Simulation summary

Compound & Space group & Method & Remark & Result \\
\hline
Mo5Mn5Si6 & #38 & r²SCAN & - & magnetic moment 13.19 μB per formula unit \\
Rb5RhSeO2 & P4/mmm & GGA-PBEsol & another spin order may be lower & net moment per formula unit 2.00 μB \\
Cr3Ni3Pd & #65 & r²SCAN & - & magnetic moment 1.00 μB per formula unit \\
cubic dilithium sulfide & - & r²SCAN & - & total spin moment 0.00 μB per formula unit \\
B3P3N8 & #159 & HSE & - & total spin moment 0.00 μB/formula unit \\
FeGeNi4O8 & #216 & GGA-PBEsol & not the ground state & magnetic moment per formula unit 11.98 μB \\
Ca2Zr3O8 & #166 & r²SCAN & - & total spin moment 0.00 μB per formula unit \\
Li2Fe2Br7 & Pc & r2SCAN+U+rVV10 & - & magnetic moment 0.00 μB per formula unit \\
V3Te2 & #139 & r2SCAN+rVV10 & - & magnetic moment 0.87 μB per formula unit \\
Lu15Co16Ni17 & #216 & r²SCAN & - & magnetic moment 22.02 μB per formula unit \\
CsMgSiTe3 & C2/m & r2SCAN+rVV10 & - & net moment 0.00 μB/formula unit \\
ScRh2Al & #225 & r²SCAN & - & total spin moment per formula unit 0.00 μB \\
InAl4Te7 & #31 & r2SCAN+rVV10 & - & net moment per formula unit 0.00 μB \\
Li5IrO6 & #12 & r²SCAN & - & net moment per formula unit 2.00 μB \\
Gd3Cu3Ga8 & Immm & PBE+U & another spin order may be lower & magnetic moment 21.71 μB/formula unit \\
LaFeSi & #187 & r²SCAN & - & total magnetic moment 0.00 μB/formula unit \\